orthorhombic LaRh [Cmcm] by vdW-DF2 => cell parameter a 4.101 Å, lattice parameter b 11.635 Å, length of lattice vector c 4.427 Å
trigonal AgCrMo2O8 [P-3m1] by r2SCAN + spin-orbit coupling => orbital moment μ_L of Cr for spins parallel to [−0.01 −0.02 1] -0.037 μ_B, m_orb(Cr) for M ∥ a -0.032 μ_B
La3BeCrS7 [P63], at 600 K by r²SCAN => third-order anharmonic force in classically sampled thermal configurations as a percent of the harmonic force 25, 4ph percentage of the scattering rate of heat-carrying modes 9, coherences' conductivity κ_C as a percentage of total lattice thermal conductivity 21
tetragonal ordered ZnTe0.2Se0.8 [I-4m2] by r²SCAN (remark: signs depend on the cell's orientation) => Pockels coefficient r51 2.67 pm/V, Pockels coefficient r13 2.64 pm/V